First-principles data

formula & space group & method & remark & result \\
\hline
Hg₃S₂Se & P3m1 & DFT (r2SCAN) & - & unit cell volume 327.8 Å³; number of formula units Z 2 \\
Cs₂RbNi₃H₉ (cesium rubidium nickel hydride) & R3̄m & hybrid DFT (HSE06) & - & unit cell volume (hexagonal axes) 593.3 Å³; number of atoms in the cell 45 \\
Tl2GaAl2N5 & I-4m2 & DFT (r2SCAN) & - & unit cell volume 262.0 Å³; number of formula units Z 2; volume per atom 13.10 Å³ \\
cubic perovskite silver tantalate & - & PET-OMAD-S (machine-learned potential) & - & unit cell volume 61.72 Å³; number of formula units Z 1 \\
zirconium monosilicide & Pm3̄m & DFT (PBEsol) & - & unit cell volume 35.34 Å³; number of formula units Z 1 \\
intermetallic RuSn₄ & P3₁21 & BEEF-vdW & - & unit cell volume 363.2 Å³; number of atoms in the cell 15 \\
LaY₃Au₄Ge₄ (lanthanum yttrium gold germanide) & C2/m & PET-OMAD-S (machine-learned potential) & - & unit cell volume (24 atoms) 510.4 Å³ \\
beta-manganese(II) sulfide & F4̄3m & r²SCAN+D4 & - & unit cell volume (8 atoms) 167.8 Å³ \\
Sn₅AlYCa₂Sr₃O₁₈ & P3 & hybrid DFT (HSE06) & - & unit cell volume (Z = 1) 410.1 Å³ \\
Sr₂InNbO₆ (strontium indium niobium oxide) & Fm3̄m & DFT (PBEsol) & - & unit cell volume 541.7 Å³; number of atoms in the cell 40 \\
MnFe₅CoGe (manganese iron cobalt germanide) & Pm & SevenNet-0 (machine-learned potential) & - & unit cell volume (Z = 2) 186.5 Å³; volume per atom 11.66 Å³ \\
KNaAl₂Te₄ (potassium sodium aluminum telluride) & I422 & DFT (PBEsol) & - & unit cell volume 473.3 Å³; number of formula units Z 2 \\
Pb3Sn2Se5 & R-3m & hybrid DFT (HSE06) & - & unit cell volume (hexagonal axes, 30 atoms) 855.6 Å³; volume per atom 28.52 Å³ \\
Al₂Ag₂Se₂TeS & P1 & DFT (r2SCAN) & - & unit cell volume 200.6 Å³; number of formula units Z 1 \\
MnZn3 & P-6m2 & DFT (LDA) & not the ground state; doubtful & unit cell volume 48.29 Å³; number of atoms in the cell 4; volume per atom 12.07 Å³ \\
intermetallic BaPdGa₆ & P4/mmm & DFT (r2SCAN) & - & unit cell volume 161.7 Å³; number of formula units Z 1 \\
Ge₈SSe₇ & Pm & rev-vdW-DF2 & - & unit cell volume 372.4 Å³; number of formula units Z 1; volume per atom 23.27 Å³ \\
Ti3Te5Se & P31m & r²SCAN+rVV10 & - & unit cell volume 239.3 Å³; number of atoms in the cell 9 \\
rutile titania & - & MACE-MPA-0 (machine-learned potential) & - & unit cell volume (Z = 2) 64.08 Å³ \\
BaYPd₈B₂ (barium yttrium palladium boride) & P6/mmm & DFT (r2SCAN) & - & unit cell volume 199.1 Å³; number of formula units Z 1 \\
MoSeTe & Pm & PBE+D3(BJ) & - & unit cell volume 267.3 Å³; number of atoms in the cell 12 \\
MgCuAs & P4/nmm & DFT (PBEsol) & - & unit cell volume (6 atoms) 97.84 Å³ \\
Na₂CoO₃ (sodium cobalt oxide) & C2/m & hybrid DFT (HSE06) & - & unit cell volume 240.2 Å³; number of formula units Z 4 \\
rocksalt tin monoselenide & Fm3̄m & DFT (LDA) & - & unit cell volume 205.0 Å³; number of atoms in the cell 8 \\